First-principles data

| Formula | Symmetry | Method | Result |
|---|---|---|---|
| AgMg2InSe4 | Cm | r2SCAN+rVV10 | cell volume V 427.5 Å³; number of formula units Z 2 |
| Ba2Au2HgH6 | C2/m | r2SCAN | cell volume V 393.4 Å³; number of formula units Z 2; volume per atom 17.88 Å³ |
| RbBaP | F-43m | PBEsol | cell volume V (12 atoms) 454.7 Å³ |
| Y2Zr3Ir2 | C2/m | r2SCAN | cell volume V (14 atoms) 322.7 Å³ |
| gold | Im-3m | PBEsol | cell volume V (2 atoms) 34.03 Å³ |
| CrMn2GaB4 | Pmmm | PBEsol | cell volume V (8 atoms) 67.20 Å³ |
| LuAu7Sc6O14 | P63/m | r2SCAN | cell volume V 787.4 Å³; number of formula units Z 2 |
| YAuIn | P-62m | r2SCAN | cell volume V 205.0 Å³; number of atoms in the cell 9; volume per atom 22.78 Å³ |
| Ti2Mo2N3 | I4/mmm | OFR2 | cell volume V 148.7 Å³; number of atoms in the cell 14 |
| Hf3ZrSe8 | P-42m | PBEsol | cell volume V (12 atoms) 276.1 Å³ |
| Fe6ZnGe | P4/mmm | PBEsol | cell volume V (Z = 1) 92.55 Å³ |
| Magnéli phase tetratitanium heptoxide | - | PBE | cell volume V 236.5 Å³; number of atoms in the cell 22 |
| monoclinic neodymium phosphate | - | B3LYP | cell volume V (Z = 4) 303.6 Å³ |
| Sr9P5N | Cm | PBE0 | cell volume V (Z = 2) 918.1 Å³; volume per atom 30.60 Å³ |
| GaAl4P5 | I-4m2 | MACE-MPA-0 (machine-learned potential) | cell volume V 414.7 Å³; number of atoms in the cell 20 |
| L12 CrNi3 | - | PBEsol | cell volume V (4 atoms) 42.72 Å³ |
| alpha-Sr3P2O8 | R-3m | MACE-MPA-0 (machine-learned potential) | cell volume V (hexagonal axes) 517.2 Å³; number of atoms in the cell 39 |
| WSSe | P-3m1 | optB86b-vdW | cell volume V (Z = 2) 115.9 Å³ |
| GaGe2SbS5 | P3m1 | rev-vdW-DF2 | cell volume V (Z = 1) 186.6 Å³; volume per atom 20.74 Å³ |
| CaFePN | P4/nmm | PBEsol | cell volume V 105.1 Å³; number of formula units Z 2 |
| quaternary Heusler MnRhCoSn | - | TPSS | cell volume V (Z = 4) 228.0 Å³ |
| Ca2BiNbO6 | P4/mmm | revPBE | cell volume V (10 atoms) 155.8 Å³ |
| AlZr2NbO8 | I-4 | r2SCAN | cell volume V (24 atoms) 255.9 Å³ |
| Y3U2O10 | C2/m | r2SCAN+U | cell volume V (30 atoms) 377.7 Å³ |